- CaSc3O2N2 (R-3m): DFT (r2SCAN) contrast of the reflectance between polarisations at 633 nm 33 points, mean ε2 of the transitions between bands from 800 to 2500 nm 11.3, mean absorption of a small sphere in water from 700 to 1350 nm 30.0 μm² per μm³, mean absorption of a small sphere in water from 400 to 700 nm 13.6 μm² per μm³
- SrMnRuGe2 (I-4m2): DFT (r2SCAN) field gradient Vzz (Ge) 8.75 ×10²¹ V/m², field gradient's asymmetry (Ge) 0.01, quadrupole coupling size (Ge) 41.5 MHz, highest NQR line (Ge) 6.91 MHz
- La3In4Al2 (C2/m): DFT (r2SCAN) resistivity times mean free path along worst axis 33.6 ×10⁻¹⁶ Ω m²
- RhPdSn (Pnma): DFT (r2SCAN) ratio of the second-greatest to the greatest of the three principal plasma energies 0.81, share of sunlight that a flat surface absorbs 41 %, transmittance of daylight through a film 10 nm thick 28 %, plasmonic quality −ε1/ε2 at 633 nm 0.18, reflectance at 633 nm 55 %, contrast of the reflectance between polarisations at 633 nm 9 points
- LiBa2Mg2Al5N8 (P-1): hybrid DFT (HSE06) calculated band gap with spin-orbit coupling 3.58 eV, density 4.29 g/cm³, energy above competing phases 6 meV/atom
- Cs3AsSe4(001) slab (Pnma), Se termination above 2 Cs, from the bulk band edges: hybrid DFT (HSE06) surface electron affinity 2.2 eV
- TiMo4 (C2/m): DFT (r2SCAN) mean distance from the Ti site to its 8 nearest neighbours 2.740 Å
- CaZnBi2 (I4/mmm): r²SCAN+rVV10 interband ε2 (3 eV) 22, interband ε2 (5 eV) 7.4
- ScHfZr4Si4 (P4/m): DFT (r2SCAN) sizes of spin moments (with spin-orbit coupling, Sc) 0.22 μB, net spin moment (with spin-orbit coupling) 1.23 μB per formula unit
- CeCuGe2 (Cmcm): DFT (r2SCAN) calculated band gap 0.0 eV
- Hf2Ni2AlSb (I-42d): HSE06 with spin–orbit coupling undoped Seebeck coefficient with scattering by density of states (300 K) -877 μV/K, undoped Seebeck coefficient with scattering by density of states (600 K) -487 μV/K, undoped Seebeck coefficient with scattering by density of states (900 K) -359 μV/K
- Zr2CoCuGe2 (P21/m): DFT (r2SCAN) volume 16 Å³/atom
- amorphous In2O3–SiO2–SnO2 (72.4 mol% In2O3, 17.2 mol% SiO2, 10.3 mol% SnO2): r²SCAN+rVV10 (remark: a learned potential made the glass) harmonic heat capacity (500 K) 0.439 J/(g K), harmonic heat capacity (600 K) 0.453 J/(g K)
- LiBeAs (P4/nmm): hybrid DFT (HSE06) calculated band gap 1.6 eV
- ZrIr5 (Cmmm): DFT (r2SCAN) shear modulus 176 GPa, Young's modulus 443 GPa, Poisson ratio 0.26, density 19.3 g/cm³, hydrostatic bulk modulus 309 GPa, universal anisotropy index 0.22
- Sc2Ni3Ge (R-3m): DFT (r2SCAN) nearest neighbours (Ni–Ge) 2.43 Å, nearest neighbours (Sc–Ni) 2.86 Å
- manganese orthogermanate (Imma): r²SCAN with the gap of HSE06, with independent particles film's extinction coefficient k at 193 nm 0.58, film's refractive index n at 193 nm 2.11
- BaAlGeF (P4/nmm), at T = 300 K: DFT (r2SCAN) lattice thermal conductivity within one 100 nm grain (a) 5.4 W/(m K), lattice thermal conductivity within one 100 nm grain (b) 5.4 W/(m K), lattice thermal conductivity within one 100 nm grain (c) 1.7 W/(m K)
- Fm-3m Au(111) on Fm-3m KH(100): r²SCAN+rVV10 (remark: this method failed a lab check: work of separation) work of separation 0.744 J/m²
- brannerite-type magnesium metavanadate (C2/m), antisite Mg on the vanadium sublattice (Mg_V): hybrid DFT (HSE06) transition level above valence band (-2/-3) 3.21 eV, transition level below conduction band (-2/-3) 0.95 eV
- GdCuO2 (P63/mmc), (10-10) surface, ending in CuO2 over 2 Gd, from the bulk band edges: hybrid DFT (HSE06) surface ionization energy 5.8 eV
- amorphous TiO2–Nb2O5–PbO (82.2 mol% TiO2, 11.1 mol% Nb2O5, 6.7 mol% PbO): r²SCAN+rVV10 (remark: a learned potential made the glass) electronic dielectric constant 5.54, static dielectric constant 32.2
- HgSnS (Pmn21): DFT (r2SCAN) elastic Debye temperature 97.99 K
- HgZn3S4 (P-43m), hole-type charge carriers: HSE06 with spin–orbit coupling Seebeck coefficient at 900 K (doping 1e+18 per cm³) 749 μV/K, Seebeck coefficient at 900 K (doping 1e+19 per cm³) 551 μV/K, Seebeck coefficient at 900 K (doping 1e+20 per cm³) 354 μV/K, Seebeck coefficient at 900 K (doping 1e+21 per cm³) 170 μV/K